Calculated properties

Compound & Space group & Case & Method & Remark & Enthalpy of formation [eV/atom] & observed \\
\hline
Sb(SO$_{4}$)(OH)·H$_{2}$O & P2$_{1}$/c, no. 14 & - & r2SCAN+rVV10 & - & -1.32 & - \\
Ca$_{3}$MgFe$_{2}$C$_{6}$O$_{18}$ & P$\bar{1}$, no. 2 & - & r2SCAN+U & - & -2.18 & - \\
AlHf$_{8}$ & I4/mmm, no. 139 & - & r2SCAN meta-GGA & - & -0.07 & - \\
Ta$_{1.875}$Ru$_{1.125}$N$_{5}$ & Cmcm, no. 63 & random alloy & r2SCAN meta-GGA & One of its two starts of the spins gave no result, and may have been far lower, so its energies are only upper limits & -0.48 & - \\
AuCu$_{3}$Hf$_{2}$ & P4mm, no. 99 & - & r2SCAN meta-GGA & - & -0.23 & - \\
RuErGe & Pnma, no. 62 & - & r2SCAN meta-GGA & - & -0.80 & - \\
Hg$_{2}$Rh & P4/mmm, no. 123 & - & r2SCAN meta-GGA & - & -0.05 & formation enthalpy = -13.6 kcal/mol, or -0.197 eV/atom (vapour pressure) \\
Pt$_{3}$Li$_{2}$B & P4$_{3}$32, no. 212 & - & HSE06 hybrid DFT & - & -0.64 & - \\
C$_{7}$H$_{6}$CuIN$_{4}$ & C2, no. 5 & - & r2SCAN+rVV10 & - & 0.02 & - \\
WLi$_{2}$N$_{2}$ & P6$_{3}$/mmc, no. 194 & - & r2SCAN meta-GGA & - & -0.80 & - \\
IrCoAcO$_{6}$ & P312, no. 149 & - & r2SCAN+U & - & -1.81 & - \\
Sc3InSe6 & C2/c & - & r2SCAN+rVV10 & - & -1.64 & - \\